{"formula": "Hf5GaSn2", "sg": "I4/mcm", "xc": "PBE", "unit cell volume [Å³]": 675.5, "number of formula units Z": 4}
{"formula": "Mg4PtPdGe2", "sg": "P-6m2", "xc": "r2SCAN", "unit cell volume [Å³]": 141.2, "number of atoms in the cell": 8, "volume per atom [Å³]": 17.64}
{"formula": "MgCu4Zn", "sg": "F-43m", "xc": "PET-OMat-S (machine-learned potential)", "unit cell volume (24 atoms) [Å³]": 331.0}
{"formula": "Fe2In2S5", "sg": "P2/c", "xc": "r²SCAN+rVV10", "unit cell volume [Å³]": 380.9, "number of atoms in the cell": 18}